DFT results

compound, space group, case, method, remark, result
Sn6As2Te3S, C2/m, -, r2SCAN+rVV10, -, field gradient Vzz (As) -2.93 ×10²¹ V/m²; field gradient's asymmetry (As) 0.56; quadrupole coupling size (As) 22.1 MHz; highest NQR line (As) 11.6 MHz; field gradient Vzz (S) -1.90 ×10²¹ V/m²; field gradient's asymmetry (S) 0.74
trigonal Sn3S2Se2Te2, P-3m1, "P3m1 configuration, 17% heteroatomic pairs", rev-vdW-DF2, -, density of states within about 0.4 eV of the Fermi level 0.357 states/eV per atom; energy relative to the P3m1 order with 33% unlike pairs 0.027 meV/atom
triplite-type Co2(PO4)F, C2/c, -, r2SCAN+U, -, electron density of states mass 36 m_e; effective density of conduction states at 300 K 5.5e+21 per cm³; distance to the next conduction band of its spin 0.00 eV; hole mass 8.7 m_e; hole density of states mass 7.0 m_e; effective density of valence states at 300 K 4.6e+20 per cm³
Hg3In2S6, R3, -, r2SCAN+SOC, -, r2SCAN gap with the coupling 0.92 eV
orthorhombic RhHgLi2F8, Cmmm, -, r²SCAN, -, net moment 0.0 μB per atom
orthorhombic NiEuSi2, Cmcm, "(001) surface plane, 8.0 Å thick layer", optB86b-vdW+U, not the ground state, density of states within about 0.2 eV of the Fermi level 0.585 states/eV per atom; spin polarisation near the Fermi level -0.78 %; largest spin moment on one atom 6.728 μB
Sr2Au3Zn, Fmmm, -, r²SCAN, -, absorption of a small sphere in water (400 to 700 nm) 26 μm²/μm³; absorption of a small sphere in water (700 to 1350 nm) 13 μm²/μm³
monoclinic ZrCu2Na2S4, C2/m, "(010) surface plane, 7.4 Å thick layer", r²SCAN, -, calculated smallest direct gap 1.659 eV
trigonal YLa2S3, P-3m1, -, r²SCAN, -, nearest neighbours (Y–S) 2.79 Å; nearest neighbours (La–S) 2.91 Å
trigonal NaRbTeI6, P312, -, DD-RSH-CAM, -, calculated band gap 3.5 eV
tetragonal Ta2HfN, P4/nmm, at 2 GPa, GGA-PBEsol, -, density of states within about 0.2 eV of the Fermi level 0.637 states/eV per atom
orthorhombic In3Pd8Ni, Fmmm, "double counting: fixed, kelvin: 600", PBEsol+DMFT at 600 K with a fixed double counting, -, "magnetic ions' share of the states at the poorer edge of the gap by DMFT, taken as 0 if there is no gap or a wide band sets it 0.00 %"
CaMg5Cl12, C2/m, -, r2SCAN+rVV10, -, electron mass (along a) 0.37 m_e; electron mass (along b) 0.37 m_e; electron mass (normal to the ab plane) 0.50 m_e
rhombohedral ZnC2S2O6F6 (Zn(OTf)2), R-3, -, r2SCAN+rVV10, -, shear modulus 13.8 GPa; Young's modulus 33.8 GPa; Poisson ratio 0.22; density 2.88 g/cm³; hydrostatic bulk modulus 20.4 GPa; universal anisotropy index 0.69
InVO4, Cmcm, interstitial O, HSE, further charges may be stable, transition level above valence band (+1/0) 1.74 eV; transition level below conduction band (+1/0) 2.97 eV; transition level above valence band (0/-2) 3.52 eV; transition level below conduction band (0/-2) 1.19 eV
MgSbSe2Br, C2/m, -, HSE, -, calculated band gap 2.2 eV
Sr2Au, Cmc21, -, r²SCAN, -, energy above hull 21 meV/atom; cohesive energy 2.91 eV/atom; density 5.50 g/cm³; formation energy with spin-orbit coupling -0.570 eV/atom
hexagonal Ca2Li2Si2O7, P6122, -, r²SCAN, -, mean phonon frequency (Li) 426 cm-1; mean phonon frequency (Ca) 214 cm-1; mean phonon frequency (Si) 587 cm-1; mean phonon frequency (O) 479 cm-1
spinel Cr2ZnSe4, -, -, r²SCAN, -, volume 21 Å³ per atom
monoclinic Ba6Te5S, C2/m, -, r2SCAN+rVV10, -, electron mass (along b) 0.41 m_e; electron mass (across that direction) 0.40 m_e
monoclinic CuCrN4H12O4, C2/c, -, r2SCAN+rVV10, -, distance to the next valence band of its spin 0.00 eV
tetragonal Pb2Mg2Ba, P4/nmm, -, HSE06+SOC, -, "undoped Seebeck coefficient (a, 600 K) -39 μV/K; undoped Seebeck coefficient (a, 900 K) -47 μV/K; undoped Seebeck coefficient (c, 600 K) 62 μV/K; undoped Seebeck coefficient (c, 900 K) 80 μV/K"
tetragonal Ga2MgTe4, I-4, -, r2SCAN+SOC, -, "undoped conductivity over relaxation time (a, 900 K) 0.00061 ×10¹⁸ per Ω m s; undoped conductivity over relaxation time (c, 900 K) 0.00060 ×10¹⁸ per Ω m s"
tetragonal Ru2TaTi3, P4/mmm, -, r²SCAN, -, unscreened plasma energy of free electrons 4.68 eV; least unscreened plasma energy over polarisations 3.54 eV; lowest plasmon 11.32 eV; sunlight absorbed by an opaque piece 41 %; daylight through a 10 nm film 14 %; width of hyperbolic range 0.00 eV
InGaZnO4 (indium gallium zinc oxide), -, "neutral vacancy on the O sublattice (on the site with bonds of Ga 1.89, Ga 1.89, Zn 2.00, Zn 2.34 Å), ordered crystalline, neutral charge state", CCSD(T) embedded in RPA+, this method missed its lab check, formation energy (against half a free O2 molecule) 5.12 eV
orthorhombic AgSr4, Fdd2, "(010) surface plane, 11.3 Å thick layer", DFT-LDA, -, density of states within about 0.2 eV of the Fermi level 0.926 states/eV per atom
monoclinic TiLu2O5, C2/c, -, HSE, -, calculated least direct gap 4.82 eV; calculated band gap with spin-orbit coupling 4.65 eV; calculated least direct gap with spin-orbit coupling 4.80 eV
tetragonal Al3Pt2Rh, P4/mmm, -, optB88-vdW, doubtful: it includes the strain energy of another functional's geometry, energy of formation -1.0 eV per atom
hexagonal SnGa3Zn3, P63/mmc, -, r²SCAN, -, "electrons per atom (filled shells, Zn 3d) 10; band centre from the Fermi level (filled shells, Zn 3d) -7.80 eV; electrons per atom (filled shells, Ga 4s) 1.3; band centre from the Fermi level (filled shells, Ga 4s) -5.80 eV; electrons per atom (filled shells, Ga 4p) 2.2; band centre from the Fermi level (filled shells, Ga 4p) -3.87 eV"
monoclinic Sn2Mg2Sr, P21/m, -, r²SCAN, -, energy of formation -0.5 eV per atom
triclinic C12H9BrClN3O4, P-1, -, r2SCAN+SOC, -, valence spin splitting 0.00 meV; valence spin splitting coefficient α 0.00 eV Å; conduction spin splitting 0.00 meV; conduction spin splitting coefficient α 0.00 eV Å
orthorhombic Ta3LiK2O9, Cmmm, -, r²SCAN, -, energy of formation -2.9 eV per atom